First-principles data

r²SCAN predicts that Cu2Ni5Zn [I4/mmm, no. 139] has an interband ε2 (3 eV) of 10 and an interband ε2 (5 eV) of 7.2. r²SCAN predicts that Cu5MgPd6 [Immm, no. 71] has an interband ε2 (0.5 eV) of 19, an interband ε2 (0.75 eV) of 20, an interband ε2 (1 eV) of 19, an interband ε2 (1.25 eV) of 29, an interband ε2 (1.5 eV) of 30 and an interband ε2 (2 eV) of 20. r²SCAN gives Ca6Si2ON [Fm-3m] an interband ε2 (3 eV) of 6.6 and an interband ε2 (5 eV) of 7.0. r²SCAN gives SrScPt2Zn2 [P-3m1] an interband ε2 (3 eV) of 12 and an interband ε2 (5 eV) of 5.0.